Computed values

* In2Ga3AlAs6 (Cm): PET-OMat-S (machine-learned potential) cell volume 615.7 Å³, number of atoms in the cell 24
* BaSrPb2O6 (P4/mmm): MACE-MPA-0 (machine-learned potential) unit-cell volume 160.9 Å³, number of atoms in the cell 10
* AsNi2GaO6 (R3): HSE06 unit cell volume (hexagonal axes, Z = 3) 285.4 Å³
* scheelite-type DyNbO4: r2SCAN cell volume (Z = 4) 295.9 Å³
* diamond cubic Si: WC conventional cell volume (8 atoms) 163.1 Å³
* Ba2HfS2Se2 (I4/mmm): PET-OMat-S (machine-learned potential) volume of the conventional unit cell (Z = 2) 409.7 Å³
* LaPtInGa2 (P4/nmm): r²SCAN+D3(BJ) unit cell volume (10 atoms) 211.9 Å³
* Pd2Si (P-62m): HISS conventional cell volume 124.7 Å³, number of formula units Z 3
* ZrPt8 (C2/m): MACE-MPA-0 (machine-learned potential) volume of the unit cell (18 atoms) 290.1 Å³, volume per atom 16.12 Å³
* GeC (Cm): PET-OMat-S (machine-learned potential) cell volume V (20 atoms) 248.3 Å³
* Cr2ZrTiN4 (Pmm2): PBEsol unit cell volume 76.47 Å³, number of formula units Z 1
* NiAl (P213): EAM (force field) unit cell volume (8 atoms) 114.0 Å³
* HfTaN2 (P-6m2): PET-OMat-S (machine-learned potential) unit cell volume 44.55 Å³, number of atoms in the cell 4
* CaAuGe (P-6m2): optB86b-vdW+U volume of the conventional unit cell (Z = 1) 63.92 Å³, volume per atom 21.31 Å³
* FeB12H12 (P-1): r²SCAN+rVV10 conventional cell volume 452.0 Å³, number of formula units Z 2
* BaPbZr2O6 (Pmm2): MACE-MPA-0 (machine-learned potential) cell volume (Z = 1) 153.5 Å³